Ti4PdCu (No. 97) by optB88-vdW (remark: doubtful: it includes the strain energy of another functional's geometry) -> relative energy vs. the P4/mmm polymorph 130.6 meV per atom